r2SCAN meta-GGA predicts that Ca2Rh3Ni2B4 (Fmmm) has a volume of the unit cell of 562.7 Å³, a number of formula units Z of 4 and a volume per atom of 12.79 Å³.

r2SCAN+rVV10 predicts that C16H8F4N2 (C2/c) has a volume of the unit cell (120 atoms) of 1140 Å³.

DFT (PBEsol) predicts that cubic TiRe2Mo (Fm-3m, no. 225) has a cell volume V (16 atoms) of 236.9 Å³.

r2SCAN meta-GGA predicts that hexagonal La2CuSi3 (P-6m2, no. 187) has a volume of the conventional unit cell of 128.8 Å³, a number of formula units Z of 1 and a volume per atom of 21.47 Å³.

LAK predicts that EuF3 (Pnma) has a cell volume (16 atoms) of 207.2 Å³.

DFT (PBEsol) predicts that orthorhombic Cs2Se (cesium selenide) (Fdd2, no. 43) has a conventional cell volume (Z = 8) of 1103 Å³ and a volume per atom of 45.97 Å³.

r2SCAN+SOC gives tetragonal Sr2CaAl (P4/mmm, no. 123) a conventional cell volume of 159.6 Å³ and a number of formula units Z of 1.

PET-OMAD-S (machine-learned potential) gives rhombohedral Hg2Zn5S4Se3 (R3m, no. 160) a unit cell volume (hexagonal axes, 42 atoms) of 931.4 Å³.

r2SCAN meta-GGA gives η-Hf3N2 a cell volume V (hexagonal axes) of 207.9 Å³ and a number of atoms in the cell of 15.

BEEF-vdW gives triclinic AuTe2Br (P1, no. 1) a cell volume V (4 atoms) of 129.6 Å³.

r2SCAN+U gives ludwigite-type Ni2GaO2(BO3) a unit cell volume (Z = 4) of 333.7 Å³.

PBE0 predicts that orthorhombic KSc2F7 (Cmmm, no. 65) has a unit-cell volume (20 atoms) of 282.6 Å³.

r2SCAN+rVV10 gives rhombohedral Cs2RbKBr4 (R-3m, no. 166) a volume of the conventional unit cell (hexagonal axes) of 1009 Å³ and a number of formula units Z of 3.

r2SCAN meta-GGA gives orthorhombic Ta2V2CN3 (Fmm2, no. 42) a cell volume V (Z = 4) of 316.1 Å³ and a volume per atom of 9.880 Å³.

DFT (PBEsol) gives orthorhombic CrFe2Si3 (Cmmm, no. 65) a conventional cell volume (12 atoms) of 158.7 Å³ and a volume per atom of 13.22 Å³.

PET-OMat-S (machine-learned potential) gives B1 scandium phosphide a unit cell volume (Z = 4) of 150.6 Å³.